DFT (PBEsol) run on InScMo2O8 [P-3m1] (remark: doubtful: two programs disagree under PBEsol) finished: birefringence (extraordinary less ordinary index) = -0.123
HSE06 hybrid DFT run on MgInF3 [Pm-3m, cubic] finished: computed least direct gap = 4.05 eV, computed band gap with spin-orbit coupling = 3.65 eV
DFT (PBEsol) run on EuPb3 [Pm-3m] finished: resistivity at 300 K = 20.0 μΩ cm
r2SCAN meta-GGA run on V3S [P42/nbc] finished: mean Bader basin volume (V) = 11.3 Å³, mean Bader basin volume (S) = 16.0 Å³
HSE06 hybrid DFT run on KGa5SnP6 [R3m, rhombohedral] finished: formation energy = -0.47 eV/atom
r2SCAN+rVV10 run on NaLiWS4 [Cmcm, orthorhombic] finished: electron mass (along a) = 1.1 m_e, electron mass (along c) = 1.3 m_e, electron mass (along b) = 3.5 m_e
r2SCAN meta-GGA run on Pt3Au2Ga8 [Cmmm] finished: mean Bader basin volume (Pt) = 21.2 Å³, mean Bader basin volume (Au) = 23.6 Å³, mean Bader basin volume (Ga) = 14.4 Å³
r2SCAN meta-GGA run on YAg3Se3 [R-3, rhombohedral] finished: bulk over shear modulus = 2.08, longitudinal sound speed = 3.42 km/s, transverse sound speed = 1.85 km/s, mean sound speed = 2.07 km/s, Debye temperature = 214 K, minimum lattice thermal conductivity = 0.48 W/(m K)
MACE-MPA-0 (machine-learned potential) run on Ti2TaAl5 [Pmmm, orthorhombic] finished: volume = 16.0 Å³/atom
r2SCAN+rVV10 with HSE06 band edges run on SiAs4Se8 [F-43m], Sn on As's site finished: zero phonon line (hole capture at charge -1) = 0.71 eV, relaxation energy (hole capture at charge -1) = 0.21 eV, mean phonon energy (hole capture at charge -1) = 23 meV, lower bound on the Huang Rhys factor (hole capture at charge -1) = 9.0, classical barrier to nonradiative capture (hole capture at charge -1) = 0.30 eV, emission peak if radiative (hole capture at charge -1) = 0.50 eV
r2SCAN+D3(BJ) run on triclinic tetrathiafulvalene (C6H4S4), pressure: 1 GPa finished: longest distance from C to its first shell of neighbours = 1.351 Å, change in volume = -6.746 %
r2SCAN meta-GGA run on Mg2NiTi5N8 [R-3m, rhombohedral] finished: volume = 9.6 Å³/atom